{"compound": "CsBrF2", "space_group": "Pnma, no. 62", "method": "r²SCAN+SOC", "SOC-induced valence-band spin splitting [meV]": 0.00, "coefficient α of the SOC-induced valence-band spin splitting [eV Å]": 0.00, "magnitude of the conduction-band spin splitting [meV]": 0.00, "k-linear conduction-band spin-splitting coefficient [eV Å]": 0.00}
{"compound": "K2AgIn3F12", "space_group": "R-3m, no. 166", "method": "r²SCAN+SOC", "SOC-induced valence-band spin splitting [meV]": 0.00, "coefficient α of the SOC-induced valence-band spin splitting [eV Å]": 0.00, "magnitude of the conduction-band spin splitting [meV]": 0.00, "k-linear conduction-band spin-splitting coefficient [eV Å]": 0.00}
{"compound": "NaInCr2O8·2H2O", "space_group": "C2/m, no. 12", "method": "r²SCAN+SOC", "SOC-induced valence-band spin splitting [meV]": 0.00, "coefficient α of the SOC-induced valence-band spin splitting [eV Å]": 0.00, "magnitude of the conduction-band spin splitting [meV]": 0.00, "k-linear conduction-band spin-splitting coefficient [eV Å]": 0.00}
{"compound": "C10H11N3O4", "space_group": "P-1, no. 2", "method": "r²SCAN+SOC", "SOC-induced valence-band spin splitting [meV]": 0.00, "coefficient α of the SOC-induced valence-band spin splitting [eV Å]": 0.00, "magnitude of the conduction-band spin splitting [meV]": 0.00, "k-linear conduction-band spin-splitting coefficient [eV Å]": 0.00}